ordered SnSe0.5Te0.5 (R-3m) / PET-OMAD-S (machine-learned potential) / volume of the conventional unit cell (hexagonal axes, 12 atoms): 343.0 Å³